Calculations on BaIrSi [#64] with r²SCAN yield a worst-axis ρ0λ of 156 ×10⁻¹⁶ Ω m².
Calculations on RuAs3O9 [#2] with r²SCAN yield a single-crystal elastic constant C44 of 37.6 GPa, a single-crystal elastic constant C55 of 34.9 GPa, a single-crystal elastic constant C66 of 13.0 GPa, a single-crystal elastic constant C14 of -12.7 GPa, a single-crystal elastic constant C15 of -8.2 GPa and a single-crystal elastic constant C16 of -2.2 GPa.
With r²SCAN, we obtain for CaTi2O5 [#5] a volume per atom of 11.9 Å3/atom.
With r2SCAN shifted to the HSE06 gap, we obtain for Am2Zr2O7 pyrochlore a photon energy at which the direct absorption coefficient reaches 10 μm⁻¹ of 3.23 eV, an α at 589 nm (direct transitions only) of 0.00 per μm and an ideal PCE at 0.5 μm absorber thickness (direct transitions only) of 3.3 %.
With r2SCAN with spin–orbit coupling, we obtain for holes in C5A3 (pentacalcium trialuminate) (remark: The holes are so heavy that they may hop rather than move in bands, which the calculation assumes) a S (900 K, doping 1e+18 cm⁻³) of 866 μV K⁻¹, a S (900 K, doping 1e+19 cm⁻³) of 668 μV K⁻¹, a S (900 K, doping 1e+20 cm⁻³) of 469 μV K⁻¹ and a S (900 K, doping 1e+21 cm⁻³) of 272 μV K⁻¹.
With r2SCAN+rVV10, we obtain for Na4SrGe2Se6 [C2] an energy offset between the first and second valence bands of 0.09 eV.
With GGA-PBEsol, we obtain for AlAgSeS [P3m1] an elastic modulus C13 of 53.55 GPa, an elastic modulus C33 of 175.7 GPa, an elastic modulus C44 of 18.55 GPa, a Poisson's ratio (Voigt–Reuss–Hill average) of 0.341, a polycrystalline P-wave velocity of 4.711 km s⁻¹ and a polycrystalline transverse sound velocity of 2.314 km s⁻¹.
With r²SCAN, we obtain for Ba2Mg6PdZn [#225] a volume per atom of 28.2 Å3/atom.